DFT results

Formula & Symmetry & Method & Result \\
\hline
Tl6I5Br & C2/m & r2SCAN+rVV10 & Bader partial charge averaged over Tl sites 0.60 e; Bader partial charge averaged over I sites -0.59 e; Bader partial charge averaged over Br sites -0.67 e \\
Bi₂Te₃ & C2/m & r2SCAN+rVV10 & Bader partial charge averaged over Bi sites 0.71 e; Bader partial charge averaged over Te sites -0.47 e \\
ordered BaTe₀.₅Se₁.₅ & Immm & r2SCAN+rVV10 & Bader partial charge averaged over Ba sites 1.47 e; Bader partial charge averaged over Te sites 0.29 e; Bader partial charge averaged over Se sites -1.08 e \\
Cs₂MnAuBr₆ & I4/mmm & r2SCAN+U+rVV10 & Bader partial charge averaged over Cs sites 0.86 e; Bader partial charge averaged over Mn sites 1.33 e; Bader partial charge averaged over Au sites 0.47 e; Bader partial charge averaged over Br sites -0.59 e \\
K₃ZnNi₂F₉ & P-3m1 & r2SCAN+U & Bader partial charge averaged over K sites 0.90 e; Bader partial charge averaged over Zn sites 1.52 e; Bader partial charge averaged over Ni sites 1.49 e; Bader partial charge averaged over F sites -0.80 e \\
WCoRuIr & Pmmm & r2SCAN meta-GGA & Bader partial charge averaged over W sites 1.05 e; Bader partial charge averaged over Co sites 0.07 e; Bader partial charge averaged over Ru sites -0.25 e; Bader partial charge averaged over Ir sites -0.87 e \\
Mn₂Ni₃As & R-3m & r2SCAN meta-GGA & Bader partial charge averaged over Mn sites 0.77 e; Bader partial charge averaged over Ni sites -0.34 e; Bader partial charge averaged over As sites -0.52 e \\
Ni2RuZnC & P4/mmm & r2SCAN meta-GGA & Bader partial charge averaged over Ni sites 0.26 e; Bader partial charge averaged over Ru sites 0.12 e; Bader partial charge averaged over Zn sites 0.39 e; Bader partial charge averaged over C sites -1.03 e \\